DFT results

## LaCoPdSb2 (space group P4/nmm)
r²SCAN results
K0: 109 GPa

## CaB2C6 (space group Cmmm)
r²SCAN results
K0: 138 GPa